{"compound": "AlBiTeO₆", "space_group": "P312", "method": "r²SCAN", "mean Bader charge (Bi) [e]": 2.13, "mean Bader charge (Al) [e]": 2.59, "mean Bader charge (Te) [e]": 3.44, "mean Bader charge (O) [e]": -1.36}
{"compound": "calcium ruthenium phosphide Ca₂RuP₄", "space_group": "P2₁/c", "method": "r²SCAN", "mean Bader charge (Ca) [e]": 1.44, "mean Bader charge (Ru) [e]": 0.02, "mean Bader charge (P) [e]": -0.72}
{"compound": "magnesium nickel oxide MgNi₂O₄", "space_group": "P1̄", "method": "r2SCAN+U", "mean Bader charge (Mg) [e]": 1.75, "mean Bader charge (Ni) [e]": 1.37, "mean Bader charge (O) [e]": -1.13}
{"compound": "ScZnGa₅ intermetallic", "space_group": "P4/mmm", "method": "r²SCAN", "mean Bader charge (Sc) [e]": 1.44, "mean Bader charge (Zn) [e]": -0.05, "mean Bader charge (Ga) [e]": -0.28}